DFT results

Compound & Space group & Case & Method & Remark & Result \\
\hline
CaRh$_{3}$Ge$_{2}$ & No. 191 & under uniaxial strain of -2% in the [0001] direction & LDA & doubtful: the k-mesh, or the interpolation on it, may be too coarse & average DOS within approximately ±0.2 eV of the Fermi level 0.317 states/eV per atom \\
MnPt$_{7}$ & No. 65 & - & vdW-DF2 & - & average DOS within approximately ±0.2 eV of the Fermi level 1.179 states/eV per atom; spin polarization near the Fermi level 18.64 %; largest local magnetic moment (spin contribution) 3.812 μB \\
La$_{2}$SbO$_{2}$ (101) & No. 139 & 7.7 Å thick film & HSE06 & doubtful: the cells may differ in a second way, such as a distortion that only some of them made, so their differences needn't come from the stated change & average DOS within approximately ±0.2 eV of the Fermi level 0.203 states/eV per atom \\
Ba$_{2}$Zn$_{7}$Ge & No. 115 & at the lattice parameters of Ba$_{2}$Zn$_{7}$Cd & PBEsol & - & average DOS within approximately ±0.2 eV of the Fermi level 0.685 states/eV per atom \\
Pt$_{2}$Au (110) & No. 139 & 7.9 Å thick film & PBEsol & - & average DOS within approximately ±0.2 eV of the Fermi level 1.295 states/eV per atom \\
MgZrIrNi & No. 216 & - & r2SCAN+SOC & - & average DOS within approximately ±0.2 eV of the Fermi level 0.607 states/eV per atom \\
Nb$_{3}$WMo$_{2}$ (001) & No. 74 & 20.3 Å thick film & WC & - & average DOS within approximately ±0.2 eV of the Fermi level 0.748 states/eV per atom \\
Sc3RuAg2 & P4/mmm & (110) surface, 6.9 Å film & PBEsol & - & average DOS within approximately ±0.2 eV of the Fermi level 0.878 states/eV per atom \\
ReSn2S2Se4 & P3m1 & - & TASK & - & average DOS within approximately ±0.2 eV of the Fermi level 0.228 states/eV per atom \\
TiAgZn$_{2}$ & No. 225 & - & PBEsol+SOC & - & average DOS within approximately ±0.2 eV of the Fermi level 0.612 states/eV per atom; mean magnitude of the group velocity on the Fermi surface 3.397 10⁵ m/s; G$_{VRH}$ 48.94 GPa; E$_{Hill}$ 129.7 GPa; elastic modulus C$_{11}$ 153.0 GPa; elastic modulus C$_{12}$ 108.7 GPa \\
MgSr$_{2}$Zn & No. 225 & at the lattice parameters of MgLa$_{2}$Zn & PBEsol & - & average DOS within approximately ±0.2 eV of the Fermi level 0.615 states/eV per atom; mean magnitude of the group velocity on the Fermi surface 4.624 10⁵ m/s; intraband plasma frequency ω$_{p}$ (isotropic average) 3.885 eV; orientationally averaged ρλ figure of merit 17.92 10⁻¹⁶ Ω m² \\
Ta$_{2}$CrIr & No. 123 & (001) biaxial strain, ε$_{∥}$ = -3.6%, ε$_{⊥}$ = 0 & LDA & - & average DOS within approximately ±0.2 eV of the Fermi level 0.542 states/eV per atom; mean magnitude of the group velocity on the Fermi surface 4.257 10⁵ m/s; strain energy per atom 74.72 meV atom⁻¹; mean biaxial stress (tension positive) -24.48 GPa \\
NbAu$_{5}$ & No. 65 & under biaxial strain of -1% in the (001) plane & PBEsol & - & average DOS within approximately ±0.2 eV of the Fermi level 0.901 states/eV per atom; strain energy per atom 1.114 meV atom⁻¹; mean biaxial stress (tension positive) -0.851 GPa \\
MgYPt2 & P4/mmm & - & rVV10 & - & average DOS within approximately ±0.2 eV of the Fermi level 0.322 states/eV per atom \\
VCuPd$_{2}$ & No. 119 & - & PBEsol+SOC & - & average DOS within approximately ±0.2 eV of the Fermi level 0.822 states/eV per atom; largest local magnetic moment (spin contribution) 1.078 μB; largest single-atom μ$_{orb}$ (magnitude) 0.010 μB \\
Sc$_{5}$HfMn$_{4}$ & No. 123 & - & AM05 & - & average DOS within approximately ±0.2 eV of the Fermi level 1.799 states/eV per atom; spin polarization near the Fermi level -55.12 %; largest local magnetic moment (spin contribution) 3.235 μB \\
Sr$_{3}$CuAg$_{2}$As$_{3}$ & No. 155 & under biaxial strain of -2% in the (10$\bar{1}$0) plane & r2SCAN+rVV10 & - & average DOS within approximately ±0.2 eV of the Fermi level 0.130 states/eV per atom; strain energy per atom 7.511 meV atom⁻¹; mean biaxial stress (tension positive) -2.610 GPa \\
Nb4ZnSnC2 & P-6m2 & (11-20) surface, 4.8 Å film & r²SCAN & - & average DOS within approximately ±0.2 eV of the Fermi level 0.476 states/eV per atom \\
Y$_{3}$PtZn$_{2}$ & No. 164 & - & optB86b-vdW & - & average DOS within approximately ±0.2 eV of the Fermi level 0.588 states/eV per atom \\
MoB$_{3}$ & No. 166 & (0001) biaxial strain, ε$_{∥}$ = +2.4%, ε$_{⊥}$ = 0 & SCAN+rVV10 & - & average DOS within approximately ±0.2 eV of the Fermi level 0.111 states/eV per atom; strain energy per atom 22.80 meV atom⁻¹; mean biaxial stress (tension positive) 15.99 GPa \\
RuAl2 & Cmcm & - & r2SCAN+SOC & - & average DOS within approximately ±0.2 eV of the Fermi level 0.326 states/eV per atom; relative energy vs. the Fddd polymorph 84.66 meV atom⁻¹ \\
VPd$_{2}$ & No. 71 & - & HSE06 & - & average DOS within approximately ±0.2 eV of the Fermi level 0.633 states/eV per atom; mean magnitude of the group velocity on the Fermi surface 5.335 10⁵ m/s \\
La$_{3}$Bi$_{7}$ (100) & No. 65 & 9.7 Å thick film & PBEsol & - & average DOS within approximately ±0.2 eV of the Fermi level 0.536 states/eV per atom \\
HfCu$_{2}$In & No. 225 & - & LDA+SOC & - & average DOS within approximately ±0.2 eV of the Fermi level 0.322 states/eV per atom; mean magnitude of the group velocity on the Fermi surface 7.194 10⁵ m/s \\